Calculated properties

Sc4ON3 [Pm-3m]
functional: r2SCAN
field gradient Vzz (O): 0.00 ×10²¹ V/m²
field gradient Vzz (N): -0.57 ×10²¹ V/m²
field gradient's asymmetry (N): 0.00
quadrupole coupling size (N): 0.283 MHz
highest NQR line (N): 0.212 MHz

intermetallic Co2TaGa [P63/mmc]
functional: r2SCAN
field gradient Vzz (Co): -2.72 ×10²¹ V/m²
field gradient's asymmetry (Co): 0.31
quadrupole coupling size (Co): 27.6 MHz
highest NQR line (Co): 5.85 MHz
field gradient Vzz (Ta): -13.9 ×10²¹ V/m²
field gradient's asymmetry (Ta): 0.13

intermetallic Hf2Mo [I4/mmm]
functional: r2SCAN
field gradient Vzz (Mo): 4.83 ×10²¹ V/m²
field gradient's asymmetry (Mo): 0.00
quadrupole coupling size (Mo): 2.57 MHz
highest NQR line (Mo): 0.771 MHz

Cu2FeSnS4 (copper iron tin sulfide) [P-42m]
functional: r2SCAN
field gradient Vzz (Cu): -0.64 ×10²¹ V/m²
quadrupole coupling size (Cu): 3.41 MHz
highest NQR line (Cu): 1.71 MHz
field gradient Vzz (Fe): -12.5 ×10²¹ V/m²
field gradient's asymmetry (Fe): 0.00